DFT results

crystal	symmetry	method	result
Ti2N	P-31m	PET-OMat-S (machine-learned potential)	unit-cell volume 110.7 Å³; number of formula units Z 3
NaHg	R3̄m	r2SCAN	unit-cell volume (hexagonal axes) 158.2 Å³; number of formula units Z 3; volume per atom 26.36 Å³